First-principles data

monoclinic AuIK$_{2}$ (No. 11) by r2SCAN+rVV10 → NN Au–Au separation 2.92 angstrom, K–Au nearest-neighbor distance 3.36 angstrom, K–I nearest-neighbor distance 3.39 angstrom
K2Pb3I8 (C2/m) by r2SCAN+rVV10 → Pb–I nearest-neighbor distance 3.15 angstrom, K–I nearest-neighbor distance 3.48 angstrom
triclinic CuLaO$_{6}$OsSr (No. 1) by r2SCAN+U → Os–O nearest-neighbor distance 1.94 angstrom, Cu–O nearest-neighbor distance 1.97 angstrom, La–O nearest-neighbor distance 2.40 angstrom, Sr–O nearest-neighbor distance 2.49 angstrom
Rb2KAu3Sb2 (No. 166) by r2SCAN+rVV10 → Au–Sb nearest-neighbor distance 2.67 angstrom, NN Rb–Rb separation 3.49 angstrom, K–Sb nearest-neighbor distance 4.04 angstrom
orthorhombic In$_{5}$Sr$_{6}$Zn (No. 65) by r²SCAN → Sr–Zn nearest-neighbor distance 3.44 angstrom, Sr–In nearest-neighbor distance 3.46 angstrom
V5WMn4 (P4/mmm) by r²SCAN → V–Mn nearest-neighbor distance 2.57 angstrom, V–W nearest-neighbor distance 2.63 angstrom
Pd6Al2P (P-62m) by r²SCAN → Pd–P nearest-neighbor distance 2.39 angstrom, Pd–Al nearest-neighbor distance 2.54 angstrom
hexagonal B$_{6}$CrZr$_{2}$ (No. 191) by r²SCAN → NN B–B separation 1.76 angstrom, Cr–B nearest-neighbor distance 2.46 angstrom, Zr–B nearest-neighbor distance 2.50 angstrom
Yb2Cu4As3 (P-62m) by r²SCAN → Cu–As nearest-neighbor distance 2.34 angstrom, Yb–As nearest-neighbor distance 2.78 angstrom
triclinic C$_{8}$H$_{6}$ClF$_{3}$N$_{2}$O$_{4}$ (No. 2) by r2SCAN+rVV10 → H–N nearest-neighbor distance 1.03 angstrom, C–H nearest-neighbor distance 1.08 angstrom, C–N nearest-neighbor distance 1.32 angstrom, C–F nearest-neighbor distance 1.33 angstrom, O–Cl nearest-neighbor distance 1.44 angstrom
triclinic B$_{4}$Bi$_{4}$O$_{14}$ (No. 2) by r²SCAN → NN O–O separation 1.21 angstrom, B–O nearest-neighbor distance 1.36 angstrom, Bi–O nearest-neighbor distance 2.13 angstrom
monoclinic BaGeO$_{5}$Zr (No. 15) by r²SCAN → Ge–O nearest-neighbor distance 1.77 angstrom, Zr–O nearest-neighbor distance 2.01 angstrom, Ba–O nearest-neighbor distance 2.55 angstrom